DFT results

1. sodium beryllium oxide (Na6Be8O11) (P-1, #2): DFT (r2SCAN) m*_DOS (electrons) 0.59 m₀, Nc at room temperature 1.1e+19 cm^-3, energy difference between the first and second conduction bands 2.37 eV, hole mass 4.9 m₀, valence band DOS mass 8.7 m₀, Nv at room temperature 6.4e+20 cm^-3
2. thallium titanium oxide (Tl2Ti4O9) (C2/m, #12): DFT (r2SCAN) m*_DOS (electrons) 5.3 m₀, Nc at room temperature 3.1e+20 cm^-3, energy difference between the first and second conduction bands 0.06 eV, hole mass 4.1 m₀, valence band DOS mass 5.7 m₀, Nv at room temperature 3.4e+20 cm^-3
3. C2H12B2N2 (P21/c, #14): r²SCAN+rVV10 m*_DOS (electrons) 4.6 m₀, Nc at room temperature 2.5e+20 cm^-3, energy difference between the first and second conduction bands 0.00 eV, hole mass 2.9 m₀, valence band DOS mass 5.0 m₀, Nv at room temperature 2.8e+20 cm^-3
4. MnInB2O6 (P-1, #2): r²SCAN+U m*_DOS (electrons) 13 m₀, Nc at room temperature 1.1e+21 cm^-3, E(next same-spin CB) − E(lowest CB) 1.98 eV, hole mass 7.3 m₀, valence band DOS mass 9.2 m₀, Nv at room temperature 7e+20 cm^-3
5. BaGe6N8 (Imm2): DFT (r2SCAN) m*_DOS (electrons) 1.5 m₀, Nc at room temperature 4.4e+19 cm^-3, energy difference between the first and second conduction bands 0.24 eV, hole mass 1.7 m₀, valence band DOS mass 3.9 m₀, Nv at room temperature 1.9e+20 cm^-3
6. lithium neptunium sulfide (LiNp5S8) (P1, #1): DFT (r2SCAN) m*_DOS (electrons) 2.8 m₀, Nc at room temperature 1.2e+20 cm^-3, E(next same-spin CB) − E(lowest CB) 0.04 eV, energy distance to the bottom of the conduction band of opposite spin 0.27 eV, hole mass 7.0 m₀, valence band DOS mass 5.3 m₀
7. BaAgPb2F8 (P-1): DFT (r2SCAN) m*_DOS (electrons) 21 m₀, Nc at room temperature 2.4e+21 cm^-3, E(next same-spin CB) − E(lowest CB) 3.10 eV, hole mass 11 m₀, valence band DOS mass 9.1 m₀, Nv at room temperature 6.8e+20 cm^-3
8. caesium bromate (CsBrO3) (R3m, #160): DFT (r2SCAN) m*_DOS (electrons) 1.7 m₀, Nc at room temperature 5.8e+19 cm^-3, energy difference between the first and second conduction bands 0.00 eV, hole mass 2.9 m₀, valence band DOS mass 2.9 m₀, Nv at room temperature 1.2e+20 cm^-3